Calculated properties

Task: estimate the a dielectric-dependent hybrid+SOC result for the junction between lead hafnate and PbHfxSn1−xO3 (x = 0.75) on a (001) PbHfO3 substrate.
Answer: band offset VBM(PbHfO3) − VBM(PbHf0.75Sn0.25O3) 0.0924 eV, theoretical bandgap of PbHfO3 3.48 eV and theoretical bandgap of PbHf0.75Sn0.25O3 3.49 eV